Calculated properties

Formula	Space group	Theory	Remark	Result
cubic cobalt aluminide (100) on rhombohedral lithium cobalt oxide (10-14)	-	r²SCAN+rVV10	this method failed a lab check: work of separation	ideal work of separation (W_sep) 4.16 J/m²
tungsten(110)/C54-structured titanium disilicide (001)	-	r²SCAN+rVV10	-	interface distance d_int 2.10 Å
C28H36N2O4S2	P-1	r²SCAN+rVV10 shifted to the HSE06 gap	-	long-wavelength refractive index 1.82; optical dielectric constant 3.31; optical constant n at 589 nm 1.92; birefringence Δn at long wavelengths 0.400; birefringence (λ = 589 nm) 0.558; Abbe number 7.9
Pb2(BO3)Br	P321	r²SCAN shifted to the HSE06 gap + SOC	-	long-wavelength refractive index 2.04; optical dielectric constant 4.15; optical constant n at 589 nm 2.12; birefringence Δn at long wavelengths 0.024; birefringence (λ = 589 nm) 0.030; Abbe number 17